Crystal; Space group; System; Theory; Remark; Result
L12 Pt3Co; -; -; r2SCAN meta-GGA; -; minimum optical phonon frequency ω_min at the Γ point (imaginary modes negative) 114.2 cm⁻¹
KNa4F5; C2/m; -; r2SCAN meta-GGA; -; energy separation ΔE to the next valence band 0.00 eV
BaAl4O7; Pmn21; interstitial Al, in the growth that favours it most; r2SCAN with HSE06 band edges; further charges may be stable; defect formation energy at mid-gap -0.16 eV
WVPbO6; No. 5; -; r2SCAN+U; -; "hole mass mh at 10 degrees from [10−1] 2.3 m_e; hole mass mh at 7 degrees from [101] 3.4 m_e; mh* (∥ b) 8.6 m_e"
Bi2SnIn7; No. 2; -; r2SCAN+rVV10; -; "nearest-neighbour spacing d(In–In) 2.99 Å; first-neighbor distance r(In–Bi) 3.14 Å; first-neighbor distance r(Sn–Bi) 3.17 Å"
Ba2PdAu; Fm-3m; 197Au Mössbauer spectrum; r2SCAN meta-GGA; -; Mössbauer quadrupole splitting of gold 0.00 mm/s
Ag3CuGe2S4Te2; No. 1; -; MACE-MPA-0 (machine-learned potential); -; "G_VRH 13.14 GPa; Hill Young's modulus EH 35.89 GPa; Γ-point frequency of the computational cell's topmost phonon branch 340.4 cm⁻¹; alloy formation enthalpy from the Imm2 parent compounds Ag2GeS2Te and Cu2GeS2Te 2.570 meV atom⁻¹; Hill-averaged Poisson ratio 0.366; longitudinal wave velocity of the polycrystalline aggregate 3.490 km/s"
Y3SiTe2; No. 71; -; r2SCAN meta-GGA; -; phonon cutoff energy 40 meV